Crystal & Space group & Case & Functional & Remark & Result \\
\hline
CaAu$_3$Ge & P4/nmm & - & r2SCAN & - & energy above hull 26 meV/atom; cohesive energy 3.74 eV/atom; states at Fermi level 0.41 per eV per atom; unenhanced Sommerfeld coefficient 4.85 mJ/(mol K²); density 11.15 g/cm³; formation energy with spin-orbit coupling -0.501 eV/atom \\
ordered Hf$_{0.5}$Ti$_{0.5}$Te$_2$ & P2/m & - & PBEsol+DMFT & - & electronic heat capacity coefficient γ 2.730 mJ/(mol K²) \\
SrIrAl$_2$ & R3m & - & r2SCAN & - & energy above hull 46 meV/atom; cohesive energy 4.70 eV/atom; states at Fermi level 0.38 per eV per atom; unenhanced Sommerfeld coefficient 3.56 mJ/(mol K²); density 5.96 g/cm³; formation energy with spin-orbit coupling -0.666 eV/atom \\
V15MoFe4 & P4/mmm & - & r2SCAN & - & energy above hull 24 meV/atom; cohesive energy 4.78 eV/atom; states at Fermi level 0.90 per eV per atom; unenhanced Sommerfeld coefficient 42.4 mJ/(mol K²); density 6.98 g/cm³ \\
ScMg11Hg & C2/m & element: Sc & r2SCAN, harmonic, at constant volume & - & harmonic heat capacity at 298 K by r2SCAN 303 J/(mol K) \\
CsBa2SnS4Cl & I4/mcm & - & r2SCAN+rVV10 & - & vibrational entropy (50 K) 54.9 J/(mol K); vibrational entropy (100 K) 144.0 J/(mol K); vibrational entropy (200 K) 270.0 J/(mol K); vibrational entropy (298 K) 351.9 J/(mol K); vibrational entropy (600 K) 504.0 J/(mol K); vibrational entropy (1000 K) 618.3 J/(mol K) \\
Cd$_3$O$_2$S & Cc & - & r2SCAN & - & isochoric heat capacity (50 K) 45.6 J/(mol K); isochoric heat capacity (100 K) 77.4 J/(mol K); isochoric heat capacity (200 K) 115.8 J/(mol K); isochoric heat capacity (298 K) 131.4 J/(mol K); isochoric heat capacity (600 K) 144.6 J/(mol K); isochoric heat capacity (1000 K) 147.6 J/(mol K) \\
Ni$_3$Sn$_2$ with 1 of 12 Ni atoms replaced by Zn and 2 of 8 Sn atoms by In & - & - & r2SCAN & - & volume change on forming from the elements -13.1 %; heat of formation -0.236 eV/atom; energy above competing phases 0.022 eV/atom \\
CuCo5Se8 & F-43m & - & r2SCAN & - & energy above hull 0.0 meV/atom; cohesive energy 3.76 eV/atom; states at Fermi level 0.26 per eV per atom; unenhanced Sommerfeld coefficient 8.5 mJ/(mol K²); density 6.65 g/cm³ \\
VMnNi4 & C2/m & - & r2SCAN & - & energy above hull 88 meV/atom; cohesive energy 4.58 eV/atom; states at Fermi level 0.81 per eV per atom; unenhanced Sommerfeld coefficient 11.52 mJ/(mol K²); density 8.39 g/cm³ \\
SrAcNiO$_4$ & I4mm & - & r2SCAN+U & - & energy above hull 0.0 meV/atom; states at Fermi level 0.13 per eV per atom; unenhanced Sommerfeld coefficient 2.10 mJ/(mol K²); density 7.62 g/cm³; formation energy with spin-orbit coupling -2.642 eV/atom \\
EuCuTeO$_6$ & P$\bar{3}$1c & - & r2SCAN & - & vibrational entropy (50 K) 11.7 J/(mol K); vibrational entropy (100 K) 43.2 J/(mol K); vibrational entropy (200 K) 111.6 J/(mol K); vibrational entropy (298 K) 171.9 J/(mol K); vibrational entropy (600 K) 306.0 J/(mol K); vibrational entropy (1000 K) 414.9 J/(mol K) \\
BaBe2Si2O7 & Pmn21 & - & r2SCAN & - & vibrational entropy (50 K) 12 J/(mol K); vibrational entropy (100 K) 42 J/(mol K); vibrational entropy (200 K) 107 J/(mol K); vibrational entropy (298 K) 169 J/(mol K); vibrational entropy (600 K) 325 J/(mol K); vibrational entropy (1000 K) 463 J/(mol K) \\
ordered Hf$_{0.8}$Ti$_{0.2}$Zn & P4/mmm & - & PBEsol+DMFT & - & electronic heat capacity coefficient γ 1.306 mJ/(mol K²) \\
amorphous Al50Sc50 oxide & - & - & r2SCAN+rVV10 & a learned potential made the glass & vibrational entropy at 300 K 1.84 k_B per atom; zero-point energy 80.2 meV/atom \\
Co2Pt4AuCu & P4mm & -3% biaxial strain in the (110) plane & PBEsol+DMFT & - & electronic heat capacity coefficient γ 102.00 mJ/(mol K²) \\
HfZrMoTe6 & P3m1 & - & PBEsol+DMFT & - & electronic heat capacity coefficient γ 8.892 mJ/(mol K²) \\
Hf$_2$TaN$_4$ & Fd$\bar{3}$m & - & r2SCAN & - & energy above hull 104 meV/atom; cohesive energy 7.27 eV/atom; states at Fermi level 0.39 per eV per atom; unenhanced Sommerfeld coefficient 6.44 mJ/(mol K²); density 11.08 g/cm³; formation energy with spin-orbit coupling -1.577 eV/atom \\
Heusler ScPd$_2$In & Fm$\bar{3}$m & - & r2SCAN & - & vibrational entropy (50 K) 24.8 J/(mol K); vibrational entropy (100 K) 66.0 J/(mol K); vibrational entropy (200 K) 124.8 J/(mol K); vibrational entropy (298 K) 162.4 J/(mol K); vibrational entropy (600 K) 230.8 J/(mol K); vibrational entropy (1000 K) 281.6 J/(mol K) \\
ScNi$_2$Si$_3$ & I4/mmm & - & r2SCAN & - & isochoric heat capacity (50 K) 16.8 J/(mol K); isochoric heat capacity (100 K) 61.2 J/(mol K); isochoric heat capacity (200 K) 111.0 J/(mol K); isochoric heat capacity (298 K) 129.6 J/(mol K); isochoric heat capacity (600 K) 144.0 J/(mol K); isochoric heat capacity (1000 K) 147.6 J/(mol K) \\
tetragonal thallium indium diselenide (TlInSe2) & I4/mcm & - & r2SCAN+rVV10 & - & isochoric heat capacity (50 K) 55.2 J/(mol K); isochoric heat capacity (100 K) 80.0 J/(mol K); isochoric heat capacity (200 K) 93.6 J/(mol K); isochoric heat capacity (298 K) 96.8 J/(mol K); isochoric heat capacity (600 K) 99.2 J/(mol K); isochoric heat capacity (1000 K) 99.6 J/(mol K) \\
Ti$_6$N & P$\bar{3}$1c & double counting: fixed, bands: r2scan, kelvin: 600 & r2SCAN+DMFT at 600 K with a fixed double counting & - & magnetic ions' share of the states at the poorer edge of the gap by DMFT, taken as 0 if there is no gap or a wide band sets it 0.00 %; electronic heat capacity coefficient by DMFT 14 mJ/(mol K²) \\
Co$_2$AuSe$_4$ & Fd$\bar{3}$m & - & r2SCAN & - & energy above hull 22 meV/atom; cohesive energy 3.55 eV/atom; states at Fermi level 0.40 per eV per atom; unenhanced Sommerfeld coefficient 6.65 mJ/(mol K²); density 7.92 g/cm³; formation energy with spin-orbit coupling -0.274 eV/atom \\
Ni$_3$GaVSe$_8$ & R3m & - & PBEsol+DMFT & - & electronic heat capacity coefficient γ 20.90 mJ/(mol K²) \\
NaGdSe$_2$ & R$\bar{3}$m & - & r2SCAN+rVV10 & - & isochoric heat capacity (50 K) 38.0 J/(mol K); isochoric heat capacity (100 K) 74.4 J/(mol K); isochoric heat capacity (200 K) 92.4 J/(mol K); isochoric heat capacity (298 K) 96.4 J/(mol K); isochoric heat capacity (600 K) 98.8 J/(mol K); isochoric heat capacity (1000 K) 99.6 J/(mol K) \\
Cu$_2$PdSiS$_4$ & I$\bar{4}$2m & - & r2SCAN & - & energy above hull 88 meV/atom; cohesive energy 4.01 eV/atom; states at Fermi level 0.44 per eV per atom; unenhanced Sommerfeld coefficient 8.32 mJ/(mol K²); density 4.51 g/cm³ \\
Pt13Ag3 & Amm2 & - & r2SCAN & - & energy above hull 42 meV/atom; cohesive energy 5.14 eV/atom; states at Fermi level 1.26 per eV per atom; unenhanced Sommerfeld coefficient 47.7 mJ/(mol K²); density 19.07 g/cm³; formation energy with spin-orbit coupling 0.017 eV/atom \\
YAu$_8$Al$_2$ & C2/m & - & r2SCAN & - & energy above hull 40 meV/atom; cohesive energy 3.94 eV/atom; states at Fermi level 0.27 per eV per atom; unenhanced Sommerfeld coefficient 6.9 mJ/(mol K²); density 14.25 g/cm³; formation energy with spin-orbit coupling -0.442 eV/atom \\
Ti$_3$VS$_3$Se$_5$ & P3m1 & - & PBEsol+DMFT & - & electronic heat capacity coefficient γ 17.32 mJ/(mol K²) \\
Er$_2$FeC$_4$ & Ibam & - & r2SCAN & - & energy above hull 0.0 meV/atom; states at Fermi level 0.02 per eV per atom; unenhanced Sommerfeld coefficient 0.42 mJ/(mol K²); density 8.36 g/cm³; net moment without 4f moments 0.00 μB per formula unit \\
La4NiTe3 & Cmmm & - & r2SCAN+rVV10 & - & energy above hull 66 meV/atom; cohesive energy 5.05 eV/atom; states at Fermi level 0.68 per eV per atom; unenhanced Sommerfeld coefficient 12.80 mJ/(mol K²); density 6.46 g/cm³; formation energy with spin-orbit coupling -1.375 eV/atom \\
Sr2Pd6AlP & R-3m & - & r2SCAN & - & energy above hull 64 meV/atom; cohesive energy 4.28 eV/atom; states at Fermi level 0.07 per eV per atom; unenhanced Sommerfeld coefficient 1.8 mJ/(mol K²); density 7.12 g/cm³ \\